Formula	Space group	Method	Spin polarisation at the Fermi level [%]
Yb4Rh7As6	Im-3m, No. 229	r²SCAN	-68
NiPdPt6	P4/mmm, No. 123	r²SCAN	-26
YZnIn	P-6m2, No. 187	r²SCAN	-10